DFT results

Sc2NiPdSb2 (Pm); DFT (r2SCAN); E_f -1.1 eV/atom
BaAl2O4 (P6322); r²SCAN+D3(BJ) (remark: doubtful: it includes the strain energy of another functional's geometry); E_f -3.4 eV/atom; vs measured: BaAl2O4 (P63): formation enthalpy = -2327.6 kJ/mol (298 K)
LaSF (P-6m2); DFT (LDA); E_f -3.3 eV/atom
ZnGd2BaO5 (Pnma); hybrid DFT (HSE06); E_f -2.9 eV/atom